Calculated properties

Crystal	Space group	Theory	Result
Pd3Pb2P	P4_132	DFT-r2SCAN	unit cell volume 446.6 Å³; number of formula units Z 4
Sc5AsSe5	C2/m	DFT-r2SCAN	conventional cell volume 482.5 Å³; number of atoms in the cell 22
CaCuGe	P-6m2	DFT-r2SCAN	volume of the conventional unit cell (3 atoms) 59.85 Å³; volume per atom 19.95 Å³
KV2O4	C2/m	DFT-PBE	conventional cell volume 188.7 Å³; number of formula units Z 2
In6P3AsSb2	P3m1	DFT-r2SCAN	unit cell volume 350.6 Å³; number of formula units Z 1; volume per atom 29.21 Å³
KTi9Ta3C8O6	P31m	DFT-r2SCAN	volume of the conventional unit cell (27 atoms) 340.2 Å³; volume per atom 12.60 Å³
GaAl5As6	P3m1	PET-OMAD-S (machine-learned potential)	unit cell volume (12 atoms) 274.5 Å³
GeSb2Te4	R3m	rev-vdW-DF2	cell volume (hexagonal axes, Z = 3) 654.8 Å³
HfZrN2IBr	P2_1/m	DFT-r2SCAN	unit cell volume 250.2 Å³; number of atoms in the cell 12
Pd2Ga	C2/m	PET-OMat-S (machine-learned potential)	cell volume V (Z = 4) 181.9 Å³
BaAlZn2Ga2	P-3m1	r2SCAN+SOC	unit cell volume 128.6 Å³; number of atoms in the cell 6; volume per atom 21.44 Å³
LuAu2GaS4	I-4	DFT-HSE06	unit cell volume (16 atoms) 372.2 Å³
LiCuAu2	P4/mmm	DFT-r2SCAN	volume of the unit cell (4 atoms) 58.04 Å³
CaF2-type CoSi2	-	RPBE	volume of the unit cell (12 atoms) 157.6 Å³
GaBr3	P2_1/c	r2SCAN+D3	unit cell volume 518.1 Å³; number of atoms in the cell 16; volume per atom 32.38 Å³
Cu3VTe4	P-43m	DFT-HSE06	unit cell volume (Z = 1) 213.6 Å³; volume per atom 26.70 Å³